Ta36Si17C18Sb [P-6m2] / r²SCAN / volume of the unit cell (72 atoms): 996.5 Å³
Nd3Co13B2 [P6/mmm] / r²SCAN / volume of the unit cell: 238.9 Å³ / number of formula units Z: 1